Calculated properties

## Sc$_{6}$AgZn$_{5}$ in Cmmm
r2SCAN results
unit-cell volume (24 atoms): 449.5 Å³

## ScCuS$_{2}$ in R-3m
MACE-MPA-0+D3(BJ) (machine-learned potential) results
unit-cell volume (hexagonal axes, Z = 3): 253.1 Å³

## TiTaNb2 in Fm-3m
PBEsol results
unit-cell volume (16 atoms): 275.8 Å³

## NaTiSb in P4/nmm
r2SCAN results
unit-cell volume (6 atoms): 149.6 Å³
volume per atom: 24.93 Å³